Density: theory against experiment

Cr (Pm-3n). Calculations give 7.54 g/cm³ with r²SCAN and 7.6 g/cm³ with OFR2. Measurements give 7.152 g/cm³ (Cr3Si type).

PbTe (Fm-3m). Calculations give 8.562 g/cm³ with LDA. Measurements give 8.16 g/cm³ (given as specific gravity) and 8.15 g/cm³ (altaite, 298 K).

thortveitite-type Mg2As2O7 (C2/m). Calculations give 3.945 g/cm³ with GGA-PBEsol, 3.97 g/cm³ with r²SCAN, 3.813 g/cm³ with GGA-PBE, 4 g/cm³ with r²SCANh, 3.97 g/cm³ with r²SCAN+U, 3.96 g/cm³ with HSE and 4 g/cm³ with r²SCAN+rVV10. Measurements give 3.982 g/cm³ (thortveitite type, directly measured density).

2H-MoS2 (P63/mmc). Calculations give 5.04 g/cm³ with vdW-DF-cx, 4.95 g/cm³ with rev-vdW-DF2, 4.88 g/cm³ with r²SCAN+D4 and 4.9 g/cm³ with r²SCAN+rVV10. Measurements give 5 g/cm³ (C7 type, single crystal, X-ray density), 5060 kg/m³, or 5.06 g/cm³ (hexagonal, 298 K), 5.05 g/cm³ (molybdenite, calculated from X-ray cell) and 4.9982 g/cm³ (molybdenite, 299 K, X-ray diffraction).

TlPdF3 (Pm-3m). Calculations give 7.49 g/cm³ with HSE and 7.68 g/cm³ with r²SCAN. In the lab it is 7.67 g/cm³ (perovskite, X-ray).

ε-Zn(OH)2. Calculations give 3.2 g/cm³ with r²SCAN+D4, 3.21 g/cm³ with HSE06+D3, 3.05 g/cm³ with GGA-PBE, 3.21 g/cm³ with r²SCAN+rVV10 and 3.15 g/cm³ with r²SCAN. Measurements give 3.05 g/cm³ (orthorhombic, 298 K), 3.053 g/cm³ (orthorhombic, 298 K) and 3.03 g/cm³.

Hf2TlC (P63/mmc). Calculations give 13.41 g/cm³ with r²SCAN. Experiment gives 13.65 g/cm³ (M2AX (211 MAX phase), theoretical density from lattice parameters).

NaCl-type RbH. Calculations give 2.63 g/cm³ with HSE, 2.65 g/cm³ with r²SCAN, 2.73 g/cm³ with r²SCAN+rVV10, 2.59 g/cm³ with GGA-PBE and 2.76 g/cm³ with GGA-PBEsol. Experiment gives 2.6 g/cm³ (cubic, 298 K).

MgCO3·3H2O (P21/c). Calculations give 1.92 g/cm³ with r²SCAN+rVV10. Experiment gives 1.837 g/cm³ (nesquehonite, calculated density).

alpha-HgI2 (P42/nmc). Calculations give 6.25 g/cm³ with r²SCAN+rVV10, 6.283 g/cm³ with PBE+D3(BJ), 6.09 g/cm³ with r²SCAN+D4, 6.28 g/cm³ with vdW-DF3-opt2, 6.52 g/cm³ with HSE06+D3, 6.145 g/cm³ with r²SCAN+D3(BJ) and 6.178 g/cm³ with rev-vdW-DF2. Experiment gives 6.4 g/cm³ (α, tetragonal), 6.364 g/cm³ (tetragonal, X-ray density), 6.36 g/cm³ (α) and 6.28 g/cm³ (red tetragonal, 298 K).

zinc-blende ZnPo. Calculations give 7.1 g/cm³ with HSE, 6.75 g/cm³ with B3LYP, 7.33 g/cm³ with r²SCAN+rVV10, 7.36 g/cm³ with HSEsol, 7.5 g/cm³ with HSE06+D3 and 7.2 g/cm³ with r²SCAN. Experiment gives 7.2 g/cm³ (sphalerite).

witherite (BaCO3). Calculations give 4.11 g/cm³ with GGA-PBE, 4.25 g/cm³ with PBE0, 4.25 g/cm³ with HSE, 4.29 g/cm³ with r²SCAN, 4.405 g/cm³ with GGA-PBEsol and 4.4 g/cm³ with r²SCAN+rVV10. In the lab it is 4.3 g/cm³ (witherite), 4.308 g/cm³ (witherite, calculated from unit cell), 4.28 g/cm³ (witherite, approximate) and 4.29 g/cm³ (witherite).

NaH2PO4·H2O (Pna21). Calculations give 2.11 g/cm³ with r²SCAN. In the lab it is 2.04 g/cm³ (given as specific gravity) and 2.07 g/cm³ (288 to 298 K).

orthorhombic TlF (Pbcm). Calculations give 8.63 g/cm³ with optB86b-vdW, 8.62 g/cm³ with HSEsol, 8.45 g/cm³ with rev-vdW-DF2 and 8.47 g/cm³ with r²SCAN. Experiment gives 8.23 g/cm³ (277 K).

MnSnF6 (R-3). Calculations give 3.69 g/cm³ with HSE, 4.42 g/cm³ with r²SCAN+rVV10, 4.13 g/cm³ with r²SCAN+U, 3.66 g/cm³ with GGA-PBE, 4.13 g/cm³ with r²SCAN and 4.41 g/cm³ with r²SCAN+U+rVV10. In the lab it is 3.99 g/cm³ (LiSbF6 type, from X-ray cell) and 3.98 g/cm³ (LiSbF6 type, pycnometry).

Sr4OBr6 (P63mc). Calculations give 4.46 g/cm³ with r²SCAN+rVV10. Experiment gives 4.38 g/cm³ (hexagonal, directly measured density) and 4.47 g/cm³ (hexagonal, X-ray density).